Calculated properties

| formula | space group | case | theory | remark | result |
|---|---|---|---|---|---|
| orthorhombic plumbic oxide (PbO2) | Pnma, No. 62 | - | r2SCAN with spin–orbit coupling | The undoped crystal's own electrons and holes change the coefficient by 10 μV/K or more up to 10²¹ per cm³ at 300 K, up to 10²¹ at 600 K and up to 10²¹ at 900 K, and the second set's often at heavier doping and lower temperature too. Those values, of which some even have their sign reversed, hang on the overlap, and on giving electrons and holes the same relaxation time. r2SCAN can close a real gap | undoped conductivity over relaxation time (c, 300 K) 3.2 ×10¹⁸ per Ω m s; undoped conductivity over relaxation time (c, 600 K) 6.7 ×10¹⁸ per Ω m s; undoped conductivity over relaxation time (c, 900 K) 11 ×10¹⁸ per Ω m s |
| monoclinic La2N2Se | C2/c, No. 15 | p-type carriers | r2SCAN with spin–orbit coupling | The undoped crystal's own electrons and holes change the coefficient by 10 μV/K or more up to 10¹⁹ per cm³ at 900 K, and the second set's often at heavier doping and lower temperature too. Those values hang on the gap, and on giving electrons and holes the same relaxation time. r2SCAN usually makes a gap too narrow. HSE06 gives these bands a gap of 1.28 eV | Seebeck coefficient at 600 K (doping 1e+18 per cm³) 692 μV/K; Seebeck coefficient at 600 K (doping 1e+19 per cm³) 496 μV/K; Seebeck coefficient at 600 K (doping 1e+20 per cm³) 300 μV/K; Seebeck coefficient at 600 K (doping 1e+21 per cm³) 119 μV/K |
| CuScSnTe3 | Pnma | - | r2SCAN+rVV10 shifted to the HSE06 gap | - | calculated onset above band gap 0.74 eV; onset of direct absorption at 10 per μm 1.88 eV; direct absorption at 589 nm 29 per μm; efficiency of an ideal solar cell 0.5 μm thick by direct absorption 14.4 % |
| Ag2GeS3 | Cc | electrons | r2SCAN with spin–orbit coupling | The undoped crystal's own electrons and holes change the coefficient by 10 μV/K or more up to 10¹⁸ per cm³ at 900 K, and the second set's often at heavier doping and lower temperature too. Those values hang on the gap, and on giving electrons and holes the same relaxation time. r2SCAN usually makes a gap too narrow. HSE06 gives these bands a gap of 1.54 eV | Seebeck coefficient at 600 K (doping 1e+18 per cm³) -364 μV/K; Seebeck coefficient at 600 K (doping 1e+19 per cm³) -181 μV/K; Seebeck coefficient at 600 K (doping 1e+20 per cm³) -62 μV/K |
| tetragonal Pd2RhY3 | P4/mmm, No. 123 | - | DFT-r2SCAN | - | resistivity times mean free path along worst axis 12.1 ×10⁻¹⁶ Ω m² |
| tetragonal MoCa2O4 | I4/mmm, No. 139 | in the Sr2MoO4 lattice | DFT (LDA) | - | density of states within about 0.2 eV of the Fermi level 0.335 states/eV per atom |
| rhombohedral NbSr3NaO6 | R-3c, No. 167 | - | r2SCAN+rVV10 | - | net moment 0.00 μB per atom |
| monoclinic Bi3SbTe4Br4 | Cm, No. 8 | - | rVV10 | doubtful | mean electron mass 0.45 electron masses |
| triclinic Mg3Y2Si2 | P-1, No. 2 | - | DFT-PBEsol | - | density of states within about 0.4 eV of the Fermi level 0.481 states/eV per atom |
| tetragonal Pt2Mg9Ba | I41/amd, No. 141 | - | DFT-r2SCAN | - | states at the Fermi level 0.60 per eV per atom |
| Ca3Ti2O7 (100) (Cmc21)/BeTe (100) (F-43m) heterostructure | - | - | r2SCAN+rVV10 with HSE06 band edges | - | valence offset (film less substrate) -3.22 eV; conduction offset (film less substrate) -1.58 eV |
| triclinic Mo2O13P3 | P-1, No. 2 | - | r2SCAN+U shifted to the HSE06 gap | - | refractive index at 589 nm (at 11° from a) 1.97; refractive index at 589 nm (nearly perpendicular to the ab plane) 1.99; refractive index at 589 nm (at 25° from b) 2.08 |
| orthorhombic Cu2Pd3Ca3 | Cmcm, No. 63 | - | DFT-r2SCAN | - | reflectance (450 nm) 42 %; reflectance (550 nm) 50 %; reflectance (633 nm) 54 %; reflectance (650 nm) 55 % |
| cubic Ir2RhS4 | Fd-3m, No. 227 | - | DFT-r2SCAN | - | largest atomic moment 0.72 μB; magnetisation 0.00 T; lead of parallel spins over the best other order -15 meV per magnetic atom |
| tetragonal Sm2O2Te | I4/mmm, No. 139 | - | DFT-r2SCAN | - | rms displacement at 298 K (Sm, c) 0.077 Å; rms displacement at 298 K (Sm, perpendicular to c) 0.072 Å; rms displacement at 298 K (O, c) 0.091 Å; rms displacement at 298 K (O, perpendicular to c) 0.074 Å; rms displacement at 298 K (Te, c) 0.094 Å; rms displacement at 298 K (Te, perpendicular to c) 0.113 Å |
| orthorhombic SnAu2SrSe4 | I222, No. 23 | at a pressure of 8 GPa | DFT-r2SCAN | - | longest distance from Sr to its first shell of neighbours 3.075 Å; change in volume -17.07 % |
| hexagonal Al3AuCa3Si2 | P-62m, No. 189 | (10-11) facet, a half-occupied layer of Al termination above Ca | DFT-r2SCAN | - | mean surface energy 1.19 J/m²; mean tensile surface stress averaged over directions 0.7 N/m |
| B2 TlCa | - | - | DFT-r2SCAN | - | states at the Fermi level per eV per atom of its element (Ca 3d) 0.30; states at the Fermi level per eV per atom of its element (Tl 6s) 0.044; states at the Fermi level per eV per atom of its element (Tl 6p) 0.51 |
| tetragonal CoCrV4 | P4/mmm, No. 123 | - | DFT-r2SCAN | - | site moments (Cr) 1.07 μB; site moments (Co) 1.43 μB |
| Na3ScCr2O6 | C2/m | - | r2SCAN+U | - | energy above hull 15 meV/atom; density 4.08 g/cm³ |
| LaPtAu4 | R3m | - | DFT-r2SCAN | - | mean Bader basin volume (La) 19.5 Å³; mean Bader basin volume (Pt) 19.7 Å³; mean Bader basin volume (Au) 20.0 Å³ |
| orthorhombic CoIr2Nb | Ama2, No. 40 | - | DFT-PBEsol | - | volume 13.8 Å³ per atom |
| La2O2(SO4) | I-42m | - | DFT-r2SCAN | - | nearest neighbours (S–O) 1.47 Å; nearest neighbours (La–O) 2.42 Å |
| monoclinic Ca2MnO7P | Cm, No. 8 | - | r2SCAN+U | - | elastic constant (C44) 51.5 GPa; elastic constant (C55) 46.7 GPa; elastic constant (C66) 29.0 GPa; elastic constant (C15) 6.6 GPa; elastic constant (C25) 28.7 GPa; elastic constant (C35) 9.3 GPa |